First-principles data

Measurements on TiN (Fm-3m) find a Debye temperature of 636 K (B1, calorimetric, computed per mole of metal atoms, not per mole of all atoms, low-temperature specific heat). rock salt titanium nitride was studied in r2SCANh, where its TD equals 966 K.